Compound; Space group; System; Theory; Remark; Result
Cu3Ag3In2; R-3m; -1.5% biaxial strain in the (10-10) plane; r2SCAN; doubtful: the k-mesh, or the interpolation on it, may be too coarse; electronic density of states near the Fermi level (within about 0.2 eV) 0.288 states/eV per atom
NiNb2; Fmmm, #69; -; r2SCAN; -; "electronic density of states near the Fermi level (within about 0.2 eV) 0.790 states/eV per atom; mean magnitude of the group velocity on the Fermi surface 4.670 10⁵ m/s"
MoCu2Cl6; R3, #146; -; r2SCAN; -; "electronic density of states near the Fermi level (within about 0.2 eV) 0.540 states/eV per atom; spin polarization ratio near the Fermi energy 99.99 %; maximum site-projected spin moment 1.797 μ_B"
PtAuCaGe2; I-4m2, #119; -; HSE12s+SOC; -; electronic density of states near the Fermi level (within about 0.2 eV) 0.357 states/eV per atom
Rh2PtAl; P4/mmm; -; LDA; -; "electronic density of states near the Fermi level (within about 0.2 eV) 0.833 states/eV per atom; mean magnitude of the group velocity on the Fermi surface 4.163 10⁵ m/s"
Pd3Hf; Pm-3m, #221; -; TM; -; "electronic density of states near the Fermi level (within about 0.2 eV) 0.199 states/eV per atom; mean magnitude of the group velocity on the Fermi surface 3.484 10⁵ m/s"
Mn2GeSe4; Cmmm, #65; using the Mn2SnSe4 cell parameters; r2SCAN; -; "electronic density of states near the Fermi level (within about 0.2 eV) 0.169 states/eV per atom; maximum site-projected spin moment 4.448 μ_B"
Sn2MoS4Se2; C2/m, #12; -; rev-vdW-DF2; -; "electronic density of states near the Fermi level (within about 0.2 eV) 0.460 states/eV per atom; spin polarization ratio near the Fermi energy 34.32 %; maximum site-projected spin moment 0.645 μ_B"
GaPd2AgSr; I-4m2, #119; -; WC; -; electronic density of states near the Fermi level (within about 0.2 eV) 0.407 states/eV per atom
AgMg5; R32, #155; -; MS0; -; electronic density of states near the Fermi level (within about 0.2 eV) 0.288 states/eV per atom
Ni2AgZn; P4/mmm; -; LDA; -; "electronic density of states near the Fermi level (within about 0.2 eV) 0.400 states/eV per atom; mean magnitude of the group velocity on the Fermi surface 5.206 10⁵ m/s"
AgAuS2; C2/m; +2.25% biaxial strain in the (010) plane; PBEsol+D3(BJ); -; "electronic density of states near the Fermi level (within about 0.2 eV) 0.155 states/eV per atom; mean magnitude of the group velocity on the Fermi surface 4.714 10⁵ m/s; strain energy 4.335 meV atom⁻¹; average in-plane stress (σxx + σyy)/2 (tensile > 0) 1.768 GPa"
Cr2Nb2TaN5; Imm2, #44; under 5 GPa; r2SCAN; -; "electronic density of states near the Fermi level (within about 0.2 eV) 0.402 states/eV per atom; spin polarization ratio near the Fermi energy 1.74 %; maximum site-projected spin moment 2.553 μ_B"
Rh2Mn; C2/m, #12; using the MnPd2 cell parameters; BEEF-vdW; -; "electronic density of states near the Fermi level (within about 0.2 eV) 1.316 states/eV per atom; spin polarization ratio near the Fermi energy 37.94 %; maximum site-projected spin moment 3.643 μ_B"
RbHfBr3; P63/mmc; -; r2SCAN+SOC; -; electronic density of states near the Fermi level (within about 0.2 eV) 0.430 states/eV per atom
CuAg4La5 (101); P4/mmm, #123; 10.8 Å thick layer; PBEsol; -; electronic density of states near the Fermi level (within about 0.2 eV) 1.050 states/eV per atom
cobalt digermanide; Pnnm, #58; -; r2SCAN; -; "electronic density of states near the Fermi level (within about 0.2 eV) 0.412 states/eV per atom; intraband plasma frequency ωp (isotropic average) 4.670 eV; ρ × λ (directional average) 13.37 10⁻¹⁶ Ω m²"
BaAu2In; R-3m; -; r2SCAN+rVV10; -; "electronic density of states near the Fermi level (within about 0.2 eV) 0.497 states/eV per atom; mean magnitude of the group velocity on the Fermi surface 6.818 10⁵ m/s"
In3Pt2Nd3; P-62m, #189; -; PBEsol+SOC; doubtful; electronic density of states near the Fermi level (within about 0.2 eV) 2.159 states/eV per atom
Eu2H3F; P-3m1, #164; -; r2SCAN; -; "electronic density of states near the Fermi level (within about 0.2 eV) 0.072 states/eV per atom; spin polarization ratio near the Fermi energy 100 %; maximum site-projected spin moment 6.559 μ_B"
Rh2Ga5; C2/c; (001) surface, 10.7 Å film; BEEF-vdW; -; electronic density of states near the Fermi level (within about 0.2 eV) 0.307 states/eV per atom
LaPtGa3; I4mm; -; PBEsol; -; "electronic density of states near the Fermi level (within about 0.2 eV) 0.454 states/eV per atom; G_VRH 38.29 GPa; VRH-averaged elastic modulus E 101.8 GPa; c11 140.4 GPa; c12 65.60 GPa; c13 84.10 GPa"
ordered NaZnGe0.5Sn0.5; P-6m2, #187; -; AM05+SOC; doubtful; electronic density of states near the Fermi level (within about 0.2 eV) 0.342 states/eV per atom
Co5Mn (110); P4/mmm, #123; 3.4 Å thick layer; HSE03; -; "electronic density of states near the Fermi level (within about 0.2 eV) 0.215 states/eV per atom; spin polarization ratio near the Fermi energy 5.05 %; maximum site-projected spin moment 4.039 μ_B"
ordered Sr0.5Ca0.5RuO3; P4/mmm, #123; using the SrCaSn2O6 cell parameters; mTASK; -; "electronic density of states near the Fermi level (within about 0.2 eV) 0.239 states/eV per atom; spin polarization ratio near the Fermi energy -37.86 %; maximum site-projected spin moment 2.037 μ_B"
Al6Zn2Ni; P-62m, #189; -; LDA; -; electronic density of states near the Fermi level (within about 0.2 eV) 0.296 states/eV per atom
MgCeCo2P2; P-3m1; -; PBEsol; -; "electronic density of states near the Fermi level (within about 0.2 eV) 1.270 states/eV per atom; G_VRH 80.48 GPa; VRH-averaged elastic modulus E 202.7 GPa; c11 257.9 GPa; c12 95.24 GPa; c13 81.13 GPa"
Al3RhIr2; Cmmm, #65; (001) plane strained biaxially by +2%; SCAN+rVV10; -; "electronic density of states near the Fermi level (within about 0.2 eV) 0.343 states/eV per atom; strain energy 14.08 meV atom⁻¹; average in-plane stress (σxx + σyy)/2 (tensile > 0) 8.509 GPa"
SnLa3O; Pm-3m, #221; -; HSE06; -; electronic density of states near the Fermi level (within about 0.2 eV) 0.753 states/eV per atom
Al3Rh2Ru; P4/mmm, #123; using the RuCo2Al3 cell parameters; r2SCAN+rVV10+SOC; -; electronic density of states near the Fermi level (within about 0.2 eV) 0.222 states/eV per atom
TaTiMo2P4; Pmm2; -; PBEsol; -; "electronic density of states near the Fermi level (within about 0.2 eV) 0.344 states/eV per atom; G_VRH 134.3 GPa; VRH-averaged elastic modulus E 331.2 GPa; Voigt-Reuss-Hill Poisson ratio ν_VRH 0.233; isotropic aggregate VP 7.054 km s⁻¹; transverse sound velocity vt of the polycrystalline aggregate 4.163 km s⁻¹"
Mo3W2Nb2; C2/m, #12; -; r2SCAN+SOC; -; electronic density of states near the Fermi level (within about 0.2 eV) 0.465 states/eV per atom